Calculated properties

Q: What does r2SCAN with HSE06 band edges give for an interstitial H atom (H$_\text{i}$) in half-Heusler TaPtGa (in the growth that favours it most)?
A: The energy of defect formation with the Fermi level at the gap centre is 1.53 eV.